Computed values

| Crystal | Space group | System | Theory | Result |
|---|---|---|---|---|
| TaNbCN | P3m1 | O_{N} center (site 3 of 3), 1 out of 12 | r2SCAN+D3(BJ)-ATM | substitution energy -1.21 eV |
| LuCu2Si | Cmcm | (100)-plane biaxial strain: -1% | PET-OMat-S (machine-learned potential) | E_strain 1.637 meV/atom; average in-plane normal stress (+ tensile, − compressive) -1.686 GPa |
| AgScV2O7 | C2 | - | r²SCAN | high-frequency dielectric constant 4.59; ionic permittivity 9.65; refractive index (RI) 2.14; double refraction 0.128; normal-incidence reflectance below the band gap 0.132; optical polarizability 19.5 Å³ per formula unit |
| Fm-3m ScSe(100) on Pnma NdScO3(001) | - | - | r2SCAN+rVV10 | shortest interatomic distance across the interface 1.96 Å; interface dipole barrier 0.39 eV |
| SrPdZnGa | R3m | - | r²SCAN | formation energy -0.56 eV/atom |
| iron monoaluminide | Pm-3m | uniaxial strain ∥ [110]: +1% | LDA | magnetization M 0.32 Bohr magnetons per atom |
| TlBa2NpO6 | C2/m | - | r2SCAN + spin-orbit coupling | valence-band spin splitting Δv 0.00 meV; k-linear spin-splitting coefficient of the valence band 0.00 eV Å; spin splitting of the conduction band 0.00 meV; spin-splitting coefficient αCB 0.00 eV Å |
| Pr2Pd2In(100) surface | P4/mbm | outermost layer Pd, subsurface Pr | r²SCAN | vacuum work function 3.47 eV |